Calculated properties

With HSE06, we obtain for CaZrSiO5 (C2/c) a calculated bandgap energy of 6.3 eV.
Calculations on ScAuS2 (R3m) with r²SCAN yield a minimum optical phonon frequency ω_min at the Γ point (imaginary modes negative) of -77.45 cm⁻¹, an average ε_∞ of 9.880 and a static refractive index n(0) averaged over directions of 3.143.
With r²SCAN + SOC, we obtain for electrons in PbFCl-type PbIF a thermoelectric power at 900 K and a carrier density of 1e+18 cm⁻³ of -549 μV K⁻¹, a thermoelectric power at 900 K and a carrier density of 1e+19 cm⁻³ of -353 μV K⁻¹, a thermoelectric power at 900 K and a carrier density of 1e+20 cm⁻³ of -179 μV K⁻¹ and a thermoelectric power at 900 K and a carrier density of 1e+21 cm⁻³ of -99 μV K⁻¹.
With r²SCAN, we obtain for a dilute Al solute in SrRuO₃ (Pnma) (remark: it replaces Ru) an E_sol at the solubility limit of 0.08 eV and a relaxation volume ΔV_rel of -6.8 Å³ per solute atom.